At the r2SCAN+U level, Ca1 Cu3 Ga2 O12 Sb2 (space group No. 201) shows a V/N of 10.4 Å^3/atom. At the DFT-r2SCAN level, CuPt-ordered InGaP2 (space group R3m) (remark: signs depend on the cell's orientation) shows a d33 (SHG) of 98.5 pm/V, a d22 (SHG) of -42.4 pm/V and a d31 (SHG) of -26.7 pm/V.